DFT results

1. ordered RuGe0.2Si0.8 in No. 123: vdW-DF-cx (remark: doubtful: it includes the strain energy of another functional's geometry) energy of formation -0.57 eV/atom
2. GdB2 in No. 191: r2SCAN interband ε2 (0.5 eV) 0.44, interband ε2 (0.75 eV) 0.92, interband ε2 (1 eV) 2.0, interband ε2 (1.25 eV) 3.2, interband ε2 (1.5 eV) 5.4, interband ε2 (2 eV) 10
3. PtCeRa2O6 in No. 194: r2SCAN+U volume 16.2 Å³/atom
4. InCa11Sb9 in No. 45: r2SCAN+rVV10 elastic constant (C44) 26.6 GPa, elastic constant (C55) 27.6 GPa, elastic constant (C66) 29.0 GPa